compound	space group	system	theory	remark	result
AlGaCuNi	F-43m	-	r²SCAN	-	nickel 3d occupation number per atom 9.0; centroid of the occupied Ni 3d PDOS (EF = 0) -2.32 eV; copper 3d occupation number per atom 9.7; centroid of the occupied Cu 3d PDOS (EF = 0) -4.31 eV; gallium 4s occupation number per atom 1.1; centroid of the occupied Ga 4s PDOS (EF = 0) -8.03 eV
Ba2MgF6	I4/mmm	electrons	r2SCAN+SOC	-	thermoelectric power at 600 K and a carrier density of 1e+18 cm⁻³ -536 uV/K; thermoelectric power at 600 K and a carrier density of 1e+19 cm⁻³ -340 uV/K; thermoelectric power at 600 K and a carrier density of 1e+20 cm⁻³ -158 uV/K; thermoelectric power at 600 K and a carrier density of 1e+21 cm⁻³ -55 uV/K
SnCr2Ag2S6	C2/m	for T = 600 K	r²SCAN	-	κph 2.5 W m⁻¹ K⁻¹; monoisotopic lattice thermal conductivity 2.5 W m⁻¹ K⁻¹; lattice thermal conductivity at a grain size of 100 nm 1.9 W m⁻¹ K⁻¹; thermal diffusivity due to phonons 1.4 mm²/s; CV per unit volume 1.80 MJ/(m³ K); anharmonic phonon linewidth as a percentage of phonon frequency (weighted by heat capacity) 6.7
TiZrHf2O8	Cmm2	(001) plane strained biaxially by -1.2%	r²SCAN	without LO-TO splitting	highest-frequency Γ mode without LO–TO splitting 823 cm^-1
NbZr2Se6	C2/m	-	r2SCAN+rVV10	-	E_exf per unit area 18.9 meV/Å^2; exfoliation energy 74 meV/atom; exfoliation energy E_exf referenced to a more stable stacking sequence 21.4 meV/Å^2; monolayer DOS at EF 0.34 per eV per atom; monolayer work function 5.25 eV
SbPO4	P21/m	-	r2SCAN+rVV10 and r2SCAN	-	αe 5.68; hole–LO-phonon Fröhlich coupling αh 3.61; hole polaron binding energy 222 meV; hole effective mass including the polaron correction 2.7 m0; averaged LO-phonon energy ELO 58 meV
AlZn2Pt4La	R-3m	-	r²SCAN	-	partial DOS of La 5d states at EF per eV and La atom 0.64; partial DOS of La 4f states at EF per eV and La atom 0.098; partial DOS of Pt 5d states at EF per eV and Pt atom 0.19; partial DOS of Zn 3d states at EF per eV and Zn atom 0.015; partial DOS of Al 3p states at EF per eV and Al atom 0.34
SnRuFeMn	I-4m2	-	r²SCAN	-	density ρ 9.22 g cm⁻³; formation energy ΔEcp relative to the most competing phases 124 meV/atom; energy of cohesion 4.39 eV per atom; total DOS at the Fermi energy 0.63 per eV per atom
ScCeSi	I4/mmm	(001) plane strained biaxially by -1%	SevenNet-0 (machine-learned potential)	-	energy relative to the unstrained structure 1.577 meV/atom; direction-averaged in-plane stress σip (positive for tension) -1.072 GPa
Y6P5	C2/m	-	r²SCAN	-	N(EF) 0.24 per eV per atom
Ir2CaO6	P-31m	(0001) surface plane, terminated by a half-occupied layer of Ca over 3 O	r²SCAN	-	local magnetic moment of the topmost Ir atoms 0.67 μ_B
Al2GaN3	P3m1	under 1.5 GPa pressure	r²SCAN	-	a 3.113 Å; cell parameter along the c axis 7.628 Å; density ρ 4.297 g cm⁻³; mean nearest-neighbour (NN) spacing 1.892 Å; distance from gallium to the closest atom in its first coordination shell 1.926 Å; first-shell Ga bond distance (max.) 1.956 Å